Simulation summary

Q: What does r²SCAN give for Na2CaHfTe4 [P2/m] (at 8 GPa)?
A: The lowest ω_opt(Γ) (< 0 if imaginary) is 51.41 cm^-1.

Q: What does r²SCAN give for the (001) surface of Sc4Cu3Ag [P4/mmm] (ending in Ag over Sc)?
A: The E_vac − EF is 3.91 eV.

Q: What does r²SCAN give for CsScTe2 [Ama2]?
A: The B0 is 6 GPa.

Q: What does PBEsol give for a neutral B interstitial in BaPdSb2 [P21/m] (32-atom cell, from the pure elements)?
A: The formation enthalpy is 2.96 eV.

Task: estimate the r2SCAN shifted to the HSE06 gap result for Gd(SH)3 [P63/m].
Answer: n⊥c (λ = 589 nm) 2.26 and refractive index n in the crystallographic c direction at λ = 589 nm 2.27

Task: estimate the r2SCAN+rVV10 result for Bi2SbS4I [C2/m].
Answer: shortest Bi–S distance 2.68 Å, shortest Sb–S distance 2.75 Å and shortest Bi–I distance 3.40 Å

Task: estimate the HSE06 result for Sr2CdZnO2S2 [P3m1].
Answer: calculated min. direct gap 3.20 eV and calculated band gap including spin-orbit coupling 3.18 eV

Q: What does r²SCAN give for Bi4Ti3O12 [C2/m]?
A: The n(Bi 6s) per atom summed over filled states is 1.8, the mean energy of the filled bismuth 6s states measured from the valence band edge is -8.89 eV, the n(Bi 6p) per atom summed over filled states is 1.3, the mean energy of the filled bismuth 6p states measured from the valence band edge is -4.15 eV, the n(Ti 3d) per atom summed over filled states is 2.0 and the mean energy of the filled titanium 3d states measured from the valence band edge is -3.74 eV.

Task: estimate the r²SCAN result for Co5Si [P4/mmm].
Answer: magnetisation μ0M 1.39 T and spin polarization at EF -45 %

Task: estimate the r²SCAN result for Ti2Co3CuAl2 [Pn-3m].
Answer: B0 158 GPa

Task: estimate the PBEsol result for Ba2Al3Ag [R-3m].
Answer: electronic density of states near the Fermi level (within about 0.2 eV) 0.537 states/eV per atom, GH 30.46 GPa, Hill-averaged Young's modulus 75.19 GPa, elastic stiffness coefficient c11 89.11 GPa, elastic stiffness coefficient c12 24.92 GPa and elastic stiffness coefficient c13 28.10 GPa

Task: estimate the HISS+SOC result for L10 VRh.
Answer: lowest ω_opt(Γ) (< 0 if imaginary) 190.9 cm^-1

Task: estimate the r2SCAN with spin–orbit coupling result for electrons in RbAuI3 [C2/m] (remark: The undoped crystal's own electrons and holes change the coefficient by 10 μV/K or more up to 10¹⁸ per cm³ at 600 K and up to 10¹⁹ at 900 K, and the second set's often at heavier doping and lower temperature too. Those values hang on the gap, and on giving electrons and holes the same relaxation time. r2SCAN usually makes a gap too narrow. HSE06 gives these bands a gap of 0.79 eV).
Answer: Seebeck coefficient α for a doping density of 1e+18/cm³ at room temperature -466 μV/K, Seebeck coefficient α for a doping density of 1e+19/cm³ at room temperature -268 μV/K, Seebeck coefficient α for a doping density of 1e+20/cm³ at room temperature -82 μV/K and Seebeck coefficient α for a doping density of 1e+21/cm³ at room temperature -23 μV/K

Q: What does r²SCAN give for SrAlSi [P-6m2]?
A: The formation enthalpy is -0.46 eV/atom.

Q: What does r²SCAN give for Ba2Pd2Si [Fdd2]?
A: The ρλ along the worst axis is 354 ×10⁻¹⁶ Ω m².

Task: estimate the PBEsol result for Mn3Pd5 [Cmmm].
Answer: electron-phonon coupling strength in the minority spin channel 0.20 and minority-spin transport electron-phonon coupling constant 0.21

Task: estimate the HSE06 result for substitutional La on the Ba site (La(Ba)) (site 2 of 2) in Ba2MnO3 [C2/c] (1 in 8) (remark: not the ground state).
Answer: ΔE_sub -0.17 eV

Q: What does r2SCAN+rVV10 give for YAs3S6 [P21/m]?
A: The average QTAIM atomic volume of Y is 13.8 Å^3, the average QTAIM atomic volume of As is 18.2 Å^3 and the average QTAIM atomic volume of S is 25.8 Å^3.

Q: What does PBEsol give for TaMnPt2 [Fmmm]?
A: The V/N is 14.7 Å3/atom.

Q: What does MS2 give for CdHfSiO5 [C2/c]?
A: The calculated band gap is 3.09 eV.

Q: What does r2SCAN+rVV10 give for BaSrTe2 [P4/mmm]?
A: The constant-volume specific heat capacity at 298 K is 0.204 J/g·K.

Q: What does r2SCAN+rVV10 with HSE06 band edges give for tetragonal Hf3Te2(001) on trigonal Ag2BaS2(0001) (remark: this method failed a lab check: a barrier's change between two metals on one substrate)?
A: The φBn is 1.01 eV and the φBp is 0.98 eV.

Task: estimate the r²SCAN result for Ta5W4Zn [P4/mmm].
Answer: lightness (L*) 79, a* 0.00, CIE 1976 b* coordinate 4 and chroma in the CIE L*a*b* colour space 4

Q: What does r2SCAN+D4 give for IAtCl2 [P-1]?
A: The orientationally averaged effective hole mass (harmonic average) is 1.010 m0.

Q: What does r²SCAN give for ZnSnAsP [R3m] (at 600 K)?
A: The 3rd-order/2nd-order force ratio in percent for thermal displacements with classical statistics is 24, the four-phonon share of heat-carrying phonon scattering in per cent is 26 and the percent of lattice heat conduction due to interband phonon tunneling is 1.

Q: What does r²SCAN give for NaInCl2F2 [P2/c]?
A: The V/N is 19.3 Å3/atom.

Task: estimate the r2SCAN+U result for NiPtGeO6 [P-31c] (remark: may be too low, without LO-TO splitting).
Answer: high-frequency edge of the phonon DOS 683 cm^-1

Q: What does PET-MAD-S 1.6+D3(BJ) (machine-learned potential) give for a two-dimensional crystal of ThSe2Cl2 [C2/m] (3 layers)?
A: The energy of cleavage is 0.26 J m⁻².

Q: What does r2SCAN+rVV10 give for BaSn2As2 [R-3m]?
A: The elastic stiffness C11 is 96.8 GPa, the elastic stiffness C12 is 24.2 GPa, the elastic stiffness C13 is 28.0 GPa, the elastic stiffness C33 is 62.2 GPa, the elastic stiffness C44 is 44.2 GPa and the elastic stiffness C14 is -19.8 GPa.

Q: What does r²SCAN give for Mg2ZrNi9 [R-3m]?
A: The shortest Ni–Ni bond length is 2.35 Å, the shortest Zr–Ni distance is 2.73 Å and the shortest Mg–Ni distance is 2.75 Å.

Task: estimate the PBEsol result for YbMgGe(100) surface [Pnma] (3.6 Å film).
Answer: E_surf 0.97 J m⁻²

Q: What does HSE06 give for Li3Y3VS8 [R-3m]?
A: The calculated band gap is 1.64 eV.